PBEsol run on diamond-cubic Ge finished: cell volume (8 atoms) = 182.7 Å³
r2SCAN+U run on MnSiO3 clinopyroxene finished: cell volume (Z = 8) = 460.4 Å³
r2SCAN run on Heusler AlPt2Sc finished: cell volume (16 atoms) = 255.8 Å³
LDA run on NiAs-type MoN finished: cell volume (4 atoms) = 38.48 Å³
r2SCAN run on Tb5AsS5 [C2/m] finished: cell volume = 525.8 Å³, number of atoms in the cell = 22, volume per atom = 23.90 Å³
r2SCAN run on Al7Mg12Ba2 [P-3] finished: cell volume = 520.6 Å³, number of atoms in the cell = 21
r2SCAN+rVV10 run on CCl4 [P21/c] finished: cell volume (Z = 4) = 480.4 Å³
PBEsol run on NiMo3Zr2 [R-3m] finished: cell volume (hexagonal axes) = 301.5 Å³, number of atoms in the cell = 18
r2SCAN0 run on Cu2HgGeS2Se2 [C2] finished: cell volume = 341.9 Å³, number of formula units Z = 2
r2SCAN run on PtCoGe2 [Pmn21] finished: cell volume = 118.5 Å³, number of formula units Z = 2
MACE-MPA-0 (machine-learned potential) run on Sn2CuPd [P-3m1] finished: cell volume (4 atoms) = 80.34 Å³, volume per atom = 20.08 Å³
PBE run on Re2Be3B [P63/mmc] finished: cell volume = 113.6 Å³, number of formula units Z = 2, volume per atom = 9.470 Å³
r2SCAN run on body-centered cubic Nb finished: cell volume (2 atoms) = 36.02 Å³
LDA run on TiIr3O8 [P2/m] finished: cell volume = 124.8 Å³, number of atoms in the cell = 12
r2SCAN run on delta-ZrH2 [Fm-3m] finished: cell volume = 110.5 Å³, number of atoms in the cell = 12, volume per atom = 9.210 Å³
LDA run on Ba2Cu [Amm2] (remark: doubtful: it relaxed to a cell whose proportions differ from the given one's by over 8%) finished: cell volume = 220.6 Å³, number of formula units Z = 2, volume per atom = 36.77 Å³
r2SCAN run on CuPd8Y3 [R3m] finished: cell volume (hexagonal axes) = 647.6 Å³, number of atoms in the cell = 36
PBE+U run on MnLi4B2O6 [Pnnm] finished: cell volume = 249.3 Å³, number of formula units Z = 2
r2SCAN run on V3BaO8 [C2/m] finished: cell volume = 363.2 Å³, number of formula units Z = 2
PBEsol run on Sn4C3Ge [Amm2] finished: cell volume (Z = 2) = 300.5 Å³
PBEsol run on Cd3Ga2O6 [R3m] finished: cell volume (hexagonal axes, 33 atoms) = 436.6 Å³
PBEsol run on Al2Ag2SSe3 [C2] finished: cell volume = 369.4 Å³, number of formula units Z = 2
PBEsol run on K2SnGeCl6 [Pm] finished: cell volume = 293.8 Å³, number of formula units Z = 1
r2SCAN+rVV10 run on NiCoGe2 [Pmc21] finished: cell volume (Z = 2) = 103.6 Å³
r2SCAN run on MgAc2Yb [Fm-3m] finished: cell volume = 596.0 Å³, number of atoms in the cell = 16
r2SCAN run on WTa3 [R-3m] finished: cell volume (hexagonal axes) = 208.6 Å³, number of formula units Z = 3, volume per atom = 17.38 Å³
r2SCAN run on Os7V [P-6m2] finished: cell volume (8 atoms) = 112.0 Å³
r2SCAN+rVV10 run on ScSbO [P4/nmm] finished: cell volume = 104.8 Å³, number of atoms in the cell = 6
r2SCAN run on Cs3Au3As2 [Cmcm] finished: cell volume (32 atoms) = 1127 Å³
BLYP run on AgTe [Pnma] (remark: it relaxed far from the starting structure) finished: cell volume = 1098 Å³, number of atoms in the cell = 32
r2SCAN run on ZnBeC [F-43m] finished: cell volume (12 atoms) = 110.6 Å³
SevenNet-0 (machine-learned potential) run on Hf2CBi [P63/mmc] finished: cell volume = 146.0 Å³, number of formula units Z = 2